Pd2Rh3Fe2 (Cmmm)
functional: DFT (r2SCAN)
resistivity times mean free path along worst axis: 123 ×10⁻¹⁶ Ω m²

ordered In0.5Al0.5Se (I4/mcm), for T = 300 K
functional: r2SCAN+rVV10
median speed (heat carriers along the worst direction): 1.2 km/s
median lifetime (heat carriers along the worst direction): 7.8 ps

TlNa3O2 (Pnma)
functional: DFT (r2SCAN)
mean Bader basin volume (Na): 9.6 Å³
mean Bader basin volume (Tl): 34.2 Å³
mean Bader basin volume (O): 19.5 Å³

W15ZrC16 (Fmm2)
functional: DFT (r2SCAN)
bulk modulus: 383 GPa

SnFe3 (P63/mmc), manganese replacing tin, 1 of 6 replaced
functional: PBEsol+DMFT
largest lasting moment of a d shell in the paramagnet: 3.018 μB
largest instantaneous moment of a d shell: 3.364 μB

Al4Au7PtHf4 (Imm2), near configuration
functional: r2SCAN-L
density of states within about 0.4 eV of the Fermi level: 0.290 states/eV per atom

Be13U (Fm-3c)
functional: DFT (r2SCAN)
bulk modulus: 115 GPa
measured: bulk modulus 108 GPa (298 K, diamond-anvil X-ray diffraction)

InSe(0001) [P63/mmc] grown on TlInSe2(100) [I4/mcm]
functional: r2SCAN+rVV10 with HSE06 band edges
valence offset (film less substrate): 0.0240 eV
conduction offset (film less substrate): 0.197 eV

Sn2Ni3Ba (P63/mmc)
functional: DFT (r2SCAN)
mean Bader charge (Ba): 1.17 e
mean Bader charge (Ni): -0.29 e
mean Bader charge (Sn): -0.14 e

TaZrCN (P63mc)
functional: DFT (r2SCAN)
volume: 12 Å³ per atom

Pt6Rh2Co (C2/m)
functional: DFT (r2SCAN)
largest spin moment within a sphere: 2.30 μB

NH4B6PO10(OH)4·H2O (P-1)
functional: hybrid DFT (HSE06)
computed least direct gap: 7.91 eV
computed band gap with spin-orbit coupling: 7.91 eV

Ni2TiMg3 (Fd-3m)
functional: DFT (r2SCAN)
volume: 16 Å³ per atom

C14H12CdN8S2 (010) surface (P-1), outermost layer H, subsurface H and C
functional: r2SCAN+rVV10
surface energy: 0.1 J/m²

Ga3AgMg4 (Pmma)
functional: DFT (r2SCAN)
mean Bader charge (Mg): 1.54 e
mean Bader charge (Ag): -1.57 e
mean Bader charge (Ga): -1.53 e

Rh4ScLa2Sb3 (P-4m2)
functional: DFT (r2SCAN)
magnetic moment: 0.0 μB per atom